Calculated properties

At the r2SCAN level, monoclinic Ca3Sn2Zn4 (#12) shows a field gradient Vzz (Sn) of 4.04 ×10²¹ V/m² and a field gradient's asymmetry (Sn) of 0.25. According to r2SCAN, orthorhombic Ga3LaRu2 (#63) has a field gradient Vzz (La) of -11.7 ×10²¹ V/m², a field gradient's asymmetry (La) of 0.65, a quadrupole coupling size (La) of 58.4 MHz, a highest NQR line (La) of 12.0 MHz, a field gradient Vzz (Ru) of -8.06 ×10²¹ V/m² and a field gradient's asymmetry (Ru) of 0.45.